Computed values

According to HSE06 hybrid DFT, MnTi2(PO4)3 [R-3c] has a theoretical E_gap of 0.4 eV.

At the HSE12s level, MoRhNiAg [P4mm] shows a theoretical E_gap of 0.0 eV.

According to HSE06 hybrid DFT, InCr4S8 [F-43m] has a theoretical E_gap of 0.0 eV.

At the HSE06 hybrid DFT level, a configurationally random alloy of Cu2ZnSi0.75Ge0.25S4 [Pmn2_1] shows a theoretical E_gap of 2.3 eV.

At the TASK level, ZrPdSn [F-43m] shows a theoretical E_gap of 0.6 eV.

According to HSE06 hybrid DFT, In2Te2S [Imm2] has a theoretical E_gap of 1.8 eV.

According to HSE06 hybrid DFT, Cu3MnO6 [P2_1/c] has a theoretical E_gap of 0.0 eV.

At the DFT (PBEsol) level, Ti3Co3RuAl [C222_1] shows a theoretical E_gap of 0.0 eV.

At the HSE06 hybrid DFT level, Cu6Se2S [C2/m] shows a theoretical E_gap of 0.5 eV.

At the HSE06 hybrid DFT level, CsK(H6TeO6)(SO4) [P2_1/c] shows a theoretical E_gap of 5.6 eV.

At the r²SCAN+rVV10 level, Th(CN2)2 [Fddd] shows a theoretical E_gap of 3.4 eV.

According to r²SCAN+SOC, ordered Sn0.5Ge0.5Pb3 [P3m1] has a theoretical E_gap of 0.0 eV.